DFT results

## Cs₃KAu₂P₂ (Pm, No. 6)
DFT-PBEsol results
unit-cell volume: 256.5 Å³
number of formula units Z: 1

## Rb₃TaSe₄ (R3c, No. 161)
DFT-PBE results
unit-cell volume (hexagonal axes): 1807 Å³
number of formula units Z: 6

## PtThF₆ (I4₁/a, No. 88)
r2SCAN+rVV10 results
unit-cell volume: 493.4 Å³
number of formula units Z: 4

## Mg3La3Zn2Al (P-62m)
HSEsol results
unit-cell volume: 227.3 Å³
number of formula units Z: 1
volume per atom: 25.26 Å³

## TaNbC₂ (Cm, No. 8)
DFT-PBEsol results
unit-cell volume: 263.7 Å³
number of formula units Z: 6

## SrPtAl2 (R-3m)
DFT-HSE06 results
unit-cell volume (hexagonal axes): 276.5 Å³
number of atoms in the cell: 12
volume per atom: 23.04 Å³

## Y3In3TiS8 (R-3m)
r2SCAN+rVV10 results
unit-cell volume (hexagonal axes, Z = 3): 1130 Å³
volume per atom: 25.11 Å³

## orthorhombic WP
DFT-PBE results
unit-cell volume (Z = 4): 117.6 Å³

## Ga4NPAs2 (I-42m)
mBEEF results
unit-cell volume (16 atoms): 302.5 Å³
volume per atom: 18.90 Å³

## PbSnTe₂ (R3m, No. 160)
HISS results
unit-cell volume (hexagonal axes, Z = 3): 420.1 Å³

## YPd4CuZn2 (R-3m)
DFT-r2SCAN results
unit-cell volume (hexagonal axes): 380.9 Å³
number of atoms in the cell: 24

## ZrS₂ (I4₁/amd, No. 141)
DFT (LDA) results
unit-cell volume: 264.2 Å³
number of formula units Z: 4

## TlCu4Br5 (P3m1)
r2SCAN+rVV10 results
unit-cell volume (Z = 1): 244.4 Å³
volume per atom: 24.44 Å³

## In₃AsS₂ (Immm, No. 71)
DFT-r2SCAN results
unit-cell volume (Z = 2): 269.4 Å³

## ordered Si₀.₅Ge₀.₂₅Sn₀.₂₅ (R3m, No. 160)
DFT-r2SCAN results
unit-cell volume (hexagonal axes): 289.4 Å³
number of atoms in the cell: 12

## MgRuP2 (R3m)
DFT-r2SCAN results
unit-cell volume (hexagonal axes, Z = 3): 245.7 Å³